Calculated properties

At the SevenNet-l3i5 (machine-learned potential) level, LaPtZn (No. 194) (remark: doubtful: it relaxed to a cell whose proportions differ from the given one's by over 8%) shows a unit-cell volume of 133.9 Å³ and a number of formula units Z of 2.

At the PBE level, L12 FeNi₃ shows a unit-cell volume (Z = 1) of 44.41 Å³ and a volume per atom of 11.10 Å³.

At the r2SCAN level, HgPb₄ (No. 166) shows a unit-cell volume (hexagonal axes, Z = 3) of 452.4 Å³.

According to r2SCAN+rVV10, CaScSb (I4/mmm) has a unit-cell volume of 328.2 Å³, a number of formula units Z of 4 and a volume per atom of 27.35 Å³.